DFT results

Formula  Symmetry  System  Theory  Remark  Result
KBiF₄  No. 123  -  r2SCAN  -  theoretical direct gap E<sub>g</sub>^dir 5.53 eV
Mg<sub>6</sub>HgCd<sub>2</sub>  P-62m  -  r2SCAN  -  electric field gradient V<sub>zz</sub> at Cd 8.00 ×10²¹ V/m²; asymmetry parameter of the electric field gradient at Cd 0.00
MoAlB MAB phase  Cmcm  -  r²SCAN+SOC  The undoped crystal's own electrons and holes change the coefficient by 10 μV/K or more up to 10²¹ per cm³ at 300 K, up to 10²¹ at 600 K and up to 10²¹ at 900 K, and the second set's often at heavier doping and lower temperature too. Those values, of which some even have their sign reversed, hang on the overlap, and on giving electrons and holes the same relaxation time. r2SCAN can close a real gap. HSE06 gives these bands no gap  Seebeck coefficient S<sub>c</sub> of the undoped material at 300 K -12 μV/K; Seebeck coefficient S<sub>c</sub> of the undoped material at 600 K -16 μV/K; Seebeck coefficient S<sub>c</sub> of the undoped material at 900 K -15 μV/K
AgIn<sub>3</sub>As<sub>2</sub>S<sub>2</sub>  P-4m2  -  r²SCAN+SOC  The undoped crystal's own electrons and holes change the coefficient by 10 μV/K or more up to 10¹⁸ per cm³ at 300 K, up to 10¹⁹ at 600 K and up to 10²⁰ at 900 K, and the second set's often at heavier doping and lower temperature too. Those values, of which some even have their sign reversed, hang on the gap, and on giving electrons and holes the same relaxation time. r2SCAN usually makes a gap too narrow  S<sub>undoped</sub>(300 K) -272 μV/K; S<sub>undoped</sub>(600 K) -142 μV/K; S<sub>undoped</sub>(900 K) -109 μV/K
Ga4SnS7  Pc  F on S's site, site 2a at 0.36 0.42 0.69  r²SCAN with HSE06 band edges  further charges may be stable  E(+/-) - E<sub>VBM</sub> 2.11 eV; E<sub>CBM</sub> - E(+/-) 1.13 eV; E(-/3-) - E<sub>VBM</sub> 2.88 eV; E<sub>CBM</sub> - E(-/3-) 0.37 eV
VP<sub>4</sub>O<sub>12</sub>  C2/m  -  r²SCAN+U  -  mean local plus induced spin moment per V atom 1 μ_B
Mg<sub>6</sub>Pt<sub>5</sub>Ga  Immm  -  r2SCAN  -  Pt 5d electron count per atom (filled states) 9.3; band center ε_5d − E<sub>F</sub> of occupied Pt states -3.65 eV; Ga 4s electron count per atom (filled states) 1.5; band center ε_4s − E<sub>F</sub> of occupied Ga states -7.14 eV; Ga 4p electron count per atom (filled states) 3.0; band center ε_4p − E<sub>F</sub> of occupied Ga states -3.60 eV
Pa<sub>3</sub>IBr<sub>7</sub>  P3m1  -  r²SCAN+rVV10 shifted to the HSE06 gap  -  long-wavelength limit of the optical refractive index n<sub>∞</sub> 2.98; electronic dielectric constant 8.87; n at 589 nm 2.08; long-wavelength birefringence 0.989; birefringence at a wavelength of 589 nm 0.592; direct absorption onset at α = 1 μm⁻¹ 0.99 eV